Calculated properties

PET-OMat-S (machine-learned potential) gives VFeBi (F-43m, cubic) a volume of the unit cell (Z = 4) of 209.3 Å³ and a volume per atom of 17.44 Å³.